When PtAg2H2 (space group Cmcm) is calculated with r2SCAN+rVV10, the total magnetic moment per formula unit is 0.00 μB.
We ran r2SCAN+rVV10 on PuFr₂Br₆ (space group No. 225) and found that its net magnetic moment is 0.00 μB/formula unit.
When SmCoSb2 (space group P4/nmm) is calculated with PBEsol+SOC (remark: another spin order may be lower), the net moment is 6.29 μB per formula unit.
When γ′-GaNi₃ is calculated with r2SCAN, the net magnetic moment per formula unit is 0.95 μB.
When Au₈V₃Ta (space group No. 71) is calculated with r2SCAN (remark: another spin order may be lower), the net moment per formula unit is 5.66 μB.
We ran r2SCAN on La₂O₂NF (space group No. 12) and found that its total magnetic moment is 0.00 μB/formula unit.
We ran r2SCAN on SnCdK₂S₄ (space group No. 82) and found that its magnetic moment is 0.00 μB/formula unit.
When HfPd₂O₅ (space group No. 2) is calculated with r2SCAN, the magnetic moment is 0.00 μB per formula unit.
We ran r2SCAN on IrMg₃O₅ (space group No. 31) and found that its net magnetic moment per formula unit is 0.00 μB.
When SnPdSe₂ (space group No. 57) is calculated with r2SCAN, the net moment per formula unit is 0.00 μB.
When Cu₃I₂Cl (space group No. 62) is calculated with r2SCAN+rVV10, the net moment is 0.00 μB/formula unit.
When BaRh2GeSb (space group I4mm) is calculated with r2SCAN, the total magnetic moment is 0.00 μB per formula unit.
When Ac5Ni2Pd2In (space group Cmcm) is calculated with r2SCAN, the total magnetic moment is 0.00 μB per formula unit.
When K3Sc2NpTe6 (space group C2/m) is calculated with r2SCAN+rVV10, the magnetic moment is 0.00 μB/formula unit.
When MnCrP₂ (space group No. 164) is calculated with SCAN (remark: doubtful; another spin order may be lower), the magnetic moment is 0.87 μB/formula unit.
When Na2VF5 (space group C2/c) is calculated with r2SCAN+U, the net moment is 0.00 μB/formula unit.
When GaCo₃Mn₂ (space group No. 164) is calculated with LDA (remark: other calculations of this phase find no net moment), the total magnetic moment per formula unit is 8.00 μB.
We ran r2SCAN+rVV10 on PdRb₂Br₃F (space group No. 38) and found that its magnetic moment is 0.00 μB per formula unit.
We ran r2SCAN on ZnAl (space group P63/mmc) and found that its magnetic moment per formula unit is 0.00 μB.
We ran r2SCAN+U on MoGaO₃ (space group No. 148) and found that its total magnetic moment is 0.00 μB per formula unit.
We ran r2SCAN+rVV10 on Cr₃TeSe₂ (space group No. 166) (remark: the magnetic order is undecided) and found that its net magnetic moment is 12.0 μB per formula unit.
We ran optB86b-vdW on CaRe2O8 (space group P-3m1) and found that its magnetic moment is 0.00 μB per formula unit.
When Bi₃CrCa₂Sr (space group No. 64) is calculated with PBE (remark: another spin order may be lower), the net magnetic moment is 3.00 μB per formula unit.
We ran r2SCAN on Sc3MnCu2 (space group P4/mmm) and found that its net moment is 0.00 μB/formula unit.
When CsMgPo3 (space group Cmcm) is calculated with r2SCAN+rVV10, the magnetic moment per formula unit is 0.00 μB.
We ran r2SCAN+rVV10 on Cs2S2 (space group Pa-3) and found that its magnetic moment per formula unit is 0.00 μB.
We ran r2SCAN+rVV10 on RuNiLiF₆ (space group No. 146) and found that its net magnetic moment is 3.00 μB/formula unit.
When MoYN₂ (space group No. 12) is calculated with r2SCAN, the magnetic moment per formula unit is 0.00 μB.
We ran r2SCAN on Ta₃Y₂NdO₁₂ (space group No. 15) (remark: 4f moments left out) and found that its net magnetic moment is 0.00 μB/formula unit.
When Pb₃NiEu (space group No. 107) is calculated with PBEsol (remark: another spin order may be lower), the magnetic moment is 6.95 μB per formula unit.
We ran r2SCAN+rVV10 on Au3Bi5Sb (space group P31m) and found that its magnetic moment is 0.00 μB per formula unit.
When Mn₆Se₄TeS (space group No. 8) is calculated with HSE06 (remark: another spin order may be lower), the magnetic moment is 30.0 μB/formula unit.